Computed values

We ran DFT-r2SCAN on NaAuF6 (R-3) and found that its distance to the next valence band is 0.02 eV.
When Rb2YScSe4 (P2/m) is calculated with r²SCAN+rVV10, the electron mass (along b) is 0.56 m_e, the electron mass (at 5° from a) is 0.74 m_e and the electron mass (at 5° from the normal to the ab plane) is 1.0 m_e.
We ran r²SCAN + SOC on holes in ScIn3S6 (R3) and found that its Seebeck coefficient at 300 K (doping 1e+18 per cm³) is 646 μV/K, its Seebeck coefficient at 300 K (doping 1e+19 per cm³) is 449 μV/K, its Seebeck coefficient at 300 K (doping 1e+20 per cm³) is 258 μV/K and its Seebeck coefficient at 300 K (doping 1e+21 per cm³) is 107 μV/K.
We ran r²SCAN+rVV10 on K3PdCl5 (P4/mbm) and found that its energy above hull is 33 meV/atom, its cohesive energy is 3.30 eV/atom and its density is 2.74 g/cm³.
When the IrGa/indium phosphide (100) interface is calculated with r²SCAN with HSE06 band edges (remark: this method failed its lab check), the electron barrier is 0.35 eV and the hole barrier is 0.99 eV.
When Cd2P2O7·2H2O (P-1) is calculated with DFT-r2SCAN, the energy of formation is -1.75 eV per atom.
When Ca2Y (Cmcm) is calculated with DFT-r2SCAN, the mean Bader charge (Ca) is 0.68 e and the mean Bader charge (Y) is -1.36 e.
We ran HSE06 + SOC on holes in the valence band of CaAu2F12 (C2) (remark: The holes are so heavy that they may hop rather than move in bands, which the calculation assumes) and found that its Seebeck coefficient at 900 K (doping 1e+18 per cm³) is 867 μV/K, its Seebeck coefficient at 900 K (doping 1e+19 per cm³) is 668 μV/K, its Seebeck coefficient at 900 K (doping 1e+20 per cm³) is 470 μV/K and its Seebeck coefficient at 900 K (doping 1e+21 per cm³) is 268 μV/K.
We ran r²SCAN + SOC on α-As2Te3 (remark: The undoped crystal's own electrons and holes change the coefficient by 10 μV/K or more up to 10¹⁹ per cm³ at 600 K and up to 10²⁰ at 900 K, and the second set's often at heavier doping and lower temperature too. Those values, of which some even have their sign reversed, hang on the gap, and on giving electrons and holes the same relaxation time. r2SCAN usually makes a gap too narrow. HSE06 gives these bands a gap of 0.58 eV) and found that its undoped conductivity over relaxation time (300 K) is 0.0011 ×10¹⁸ per Ω m s, its undoped conductivity over relaxation time (600 K) is 0.17 ×10¹⁸ per Ω m s and its undoped conductivity over relaxation time (900 K) is 1.2 ×10¹⁸ per Ω m s.
When Ag2TeSe3 (Immm) is calculated with DFT-r2SCAN, the field gradient Vzz (Ag) is 0.66 ×10²¹ V/m², the field gradient's asymmetry (Ag) is 0.61, the field gradient Vzz (Te) is -23.4 ×10²¹ V/m² and the field gradient's asymmetry (Te) is 0.00.
We ran r²SCAN+rVV10 on HgCdTe2(10-1) (Cm) (top layer HgCdTe2, then HgCdTe2, from the bulk band edges) and found that its surface electron affinity is 4.95 eV.
When a film of sodium(110) [Im-3m] on tantalum arsenide (101) [I41md] is calculated with r²SCAN+rVV10, the work of separation is 1.64 J/m², the shortest distance across is 2.79 Å and the contact potential is -2.55 eV.
When Ag3CuZn4Ge2Si2Te12 (P1) is calculated with DFT-r2SCAN, the energy of formation is -0.22 eV per atom.
We ran r²SCAN+rVV10 on PdAgTl (P63/mmc) and found that its plasma frequency along a is 7.58 eV, its plasma frequency along b is 7.58 eV, its plasma frequency along c is 7.12 eV and its highest plasma frequency of any direction is 7.58 eV.
When Ga at an interstitial site in Fe7InN2 (Fm-3m) is calculated with DFT-r2SCAN, the change of the cell's net moment with one Ga atom added is -0.73 μB.
We ran r²SCAN+rVV10 on CmBr3 (Cmcm) and found that its exfoliation energy is 15.4 meV/Å², its exfoliation energy is 71 meV/atom and its layer ionisation energy is 7.16 eV.
We ran Eliashberg theory (on r²SCAN's linear response, with PBEsol's spin-orbit correction) on Ta2Se (P4/nmm) and found that its coherence length without defects in r2SCAN, with any correction for spin-orbit coupling is 22 nm, its product of λ and the phonons' mean square energy in r2SCAN, with any correction for spin-orbit coupling is 192 meV² and its logarithmic mean energy of the phonons that couple in r2SCAN, with any correction for spin-orbit coupling is 12.0 meV.
When Cr4RhPd (F-43m) is calculated with DFT-r2SCAN (remark: With all its spins parallel, the crystal lies 30 meV per spin above this order in r2SCAN, which is far less than in the model. So its spins don't follow the model, and none of these values can be relied on), the mean spins with what they induce (Cr) is 2.7 μB.
When a Zn-on-Co substitution in Fe2CoPd9 (P4/mmm) (1 in every 4 substituted) is calculated with DFT-r2SCAN, the change in volume per atom is 0.043 %.
We ran DFT-r2SCAN on the (001) surface of Fe4AgAl5 (P4/mmm) (ending in Ag over Al and, on the other side, ending in Al over Fe and Al) and found that its mean surface energy is 1.08 J/m² and its mean tensile surface stress averaged over directions is 2.0 N/m.
We ran DFT-r2SCAN on BaMgBiH (P3m1) and found that its lattice constant a is 4.828 Å and its lattice constant c is 5.338 Å.
We ran r²SCAN+U+rVV10 on Cs3VCl7 (P4/mbm) and found that its effective density of valence states at 300 K is 1e+21 per cm³, its distance to the next valence band of its spin is 0.00 eV and its distance to the valence top of the other spin is 0.02 eV.
When La2NiO2 (I4/mmm) (at the lattice parameters of La2NiN2) is calculated with HSE12, the lowest optical phonon at the zone centre (negative if imaginary) is 99.74 cm⁻¹.
We ran DFT-PBEsol on Zr4TaC4 (I4/m) and found that its bulk modulus is 208 GPa.
We ran DFT-r2SCAN on Ag3BiO3 (I41) and found that its electron density of states mass is 2.4 m_e, its effective density of conduction states at 300 K is 9.6e+19 per cm³, its distance to the next conduction band is 0.10 eV, its hole mass is 5.1 m_e, its hole density of states mass is 7.3 m_e and its effective density of valence states at 300 K is 4.9e+20 per cm³.
We ran r²SCAN+rVV10 on Rb3Ac2BiSe6 (C2/m) and found that its electrons per atom (filled shells, Ac 5f) is 0.5, its band centre from the valence band top (filled shells, Ac 5f) is -2.07 eV, its electrons per atom (filled shells, Se 4p) is 4.8 and its band centre from the valence band top (filled shells, Se 4p) is -0.95 eV.
When Lu4CoB13 (P4/mnc) is calculated with DFT-r2SCAN, the permittivity at 633 nm (ε1) is 0.71 and the permittivity at 633 nm (ε2) is 13.
We ran r²SCAN + SOC on holes in the valence band of rhombohedral CdTiO3 and found that its Seebeck coefficient at 900 K (doping 1e+18 per cm³) is 873 μV/K, its Seebeck coefficient at 900 K (doping 1e+19 per cm³) is 674 μV/K, its Seebeck coefficient at 900 K (doping 1e+20 per cm³) is 476 μV/K and its Seebeck coefficient at 900 K (doping 1e+21 per cm³) is 278 μV/K.
When ZnGaPO (Pmc21) is calculated with DFT-PBEsol, the energy of formation is -0.78 eV per atom.
We ran DFT-r2SCAN on Y2Ag3 (I4/mmm) and found that its absorption of a small sphere in water (400 to 700 nm) is 22 μm²/μm³ and its absorption of a small sphere in water (700 to 1350 nm) is 8.1 μm²/μm³.
When Cd4SSe2Te (Pmm2) is calculated with r²SCAN0, the calculated band gap is 2.30 eV.
When Li2SnGeSe2S2 (Cm) is calculated with DFT-HSE06, the highest zone-centre vibration of the computed cell is 375.5 cm⁻¹.